First-principles data

At the HSE06 hybrid DFT level, a (110) surface slab of Hf<sub>4</sub>C<sub>3</sub>N (about 11 Å thick ({100} on the underlying cubic axes), with O for the outermost C) shows a calculated energy gap of 0.00 eV. According to r2SCAN + spin-orbit coupling, Rb<sub>2</sub>PdCrS<sub>4</sub> (Fddd) has a spin splitting ΔE<sub>VB</sub> of 0.00 meV, a linear spin-splitting coefficient for holes of 0.00 eV Å, an energy separation of the spin-split conduction bands of 0.00 meV and a conduction-band spin-splitting coefficient α of 0.00 eV Å.